Task: estimate the r2SCAN result for Ba$_2$AgAu$_3$ (Fmmm).
Answer: absorption cross section per particle volume (C$_{abs}$/V) for a small sphere immersed in water, 400 to 700 nm 26 μm²/μm³ and absorption cross section per particle volume (C$_{abs}$/V) for a small sphere immersed in water, 700 to 1350 nm 10 μm²/μm³

Task: estimate the HSE06 result for Na$_2$Ga$_2$O$_2$SSe (Pm).
Answer: calculated band gap 3.53 eV

Q: What does r2SCAN give for BaCaAu$_5$Si$_2$ (P4/mmm)?
A: The Ba 5d partial density of states at the Fermi level per eV per Ba atom is 0.49, the Ca 3d partial density of states at the Fermi level per eV per Ca atom is 0.23, the Au 5d partial density of states at the Fermi level per eV per Au atom is 0.034 and the Si 3p partial density of states at the Fermi level per eV per Si atom is 0.22.

Q: What does r2SCAN+rVV10 give for SiSe2 (P21/c)?
A: The exfoliation energy (E$_{exf}$) is 11.4 meV Å⁻², the E$_{exf}$ per atom is 54 meV per atom, the single-layer ionization energy (IE) is 6.05 eV, the electron affinity of an isolated layer is 3.30 eV and the layer thickness between outermost atomic planes is 3.76 Å.

Task: estimate the r2SCAN result for CsBi$_4$F$_{13}$ (I$\bar{4}$).
Answer: effective mass of electrons 2.00 mₑ

Q: What does r2SCAN give for a randomly substituted solid solution of CaRh$_{0.25}$Ru$_{0.75}$O$_3$ (Pnma)?
A: The mean abs. μ$_{spin}$ in Ru spheres is 1.22 μ_B, the mean abs. μ$_{spin}$ in Rh spheres is 0.19 μ_B and the mean abs. μ$_{spin}$ in O spheres is 0.15 μ_B.

Q: What does r2SCAN give for a neutral Li interstitial in Al2Ti2GeO9 (C2/m) (56-atom cell, from the pure elements) (remark: doubtful: the cell isn't fully relaxed)?
A: The formation energy is -1.49 eV.

Q: What does r2SCAN+rVV10 give for LaCu$_2$(10$\bar{1}$0)/W$_2$C(010)?
A: The ideal work of separation is 4.34 J/m2, the shortest interatomic distance across the interface is 1.94 Å and the work function difference (LaCu$_2$ minus W$_2$C) is -0.52 eV.

Task: estimate the r2SCAN+rVV10 result for BaLaAuTeSe2 (Cmcm) (remark: elastically unstable).
Answer: elastic constant C$_{11}$ 96.6 GPa, elastic constant C$_{12}$ 32.2 GPa, elastic constant C$_{13}$ 13.8 GPa, elastic constant C$_{22}$ 52.1 GPa, elastic constant C$_{23}$ 22.7 GPa and elastic constant C$_{33}$ 71.0 GPa

Task: estimate the HSE12s result for ZrFe$_6$Ge$_4$Si$_2$ (P6/mmm).
Answer: magnetization M 0.00 μ_B/atom

Q: What does r2SCAN+D3(BJ) give for Ta4ReSe10 (Cm, monoclinic)?
A: The calculated density is 8.733 g/cm³, the mean NN distance is 2.556 Å, the length of lattice vector a is 18.78 Å, the b is 3.412 Å, the lattice constant c is 10.17 Å and the conventional unit cell angle β is 97.47 degrees.

Task: estimate the r2SCAN result for TaFe$_5$Pt$_6$ (Cmmm).
Answer: intraband plasma frequency 4.82 eV, rms Fermi velocity ⟨v_F²⟩^(1/2) 4.91 ×10⁵ m/s, product of resistivity and mean free path 11.6 ×10⁻¹⁶ Ω m², minimum plasma frequency 4.76 eV, largest principal plasma frequency 4.90 eV and ρ × λ (best axis) 10.8 ×10⁻¹⁶ Ω m²

Q: What does r2SCAN give for InVSe$_3$ (P2$_1$/m)?
A: The effective mass of electrons is 0.53 mₑ.

Task: estimate the r2SCAN result for Mg$_4$Ir$_2$GeSi (P$\bar{6}$m2).
Answer: ħω_p 5.1 eV, root-mean-square Fermi velocity 0.90 ×10⁶ m/s, N(E$_F$) for both spins 0.21 per eV per atom, electron–phonon coupling constant λ 0.24, transport e-ph coupling strength (λ$_{tr}$) 0.26 and phonon energy at 50% of the integrated transport EPC strength λ$_{tr}$ 15 meV

Q: What does r2SCAN+rVV10 shifted to the HSE06 gap give for CsAgBr$_2$ (P4/nmm)?
A: The direct-transition absorption onset at α = 1 × 10⁴ cm⁻¹ is 3.92 eV, the calculated absorption onset relative to the band gap is 0.78 eV, the direct-transition absorption onset at α = 10 × 10⁴ cm⁻¹ is 4.60 eV, the direct-transition absorption coefficient α(589 nm) is 0.00 per μm and the ideal solar cell efficiency for a 0.5 μm thick absorber with direct absorption only is 0.3 %.

Q: What does r2SCAN+rVV10 give for Cs$_4$AcU$_3$Se$_8$ (R$\bar{3}$m)?
A: The Cs 5p PDOS per atom integrated over occupied states is 6.0, the occupied Cs 5p band centre relative to the VBM is -10.13 eV, the Ac 6d PDOS per atom integrated over occupied states is 1.8, the Ac 5f PDOS per atom integrated over occupied states is 0.4, the occupied Ac 5f band centre relative to the VBM is -3.14 eV and the U 6d PDOS per atom integrated over occupied states is 1.9.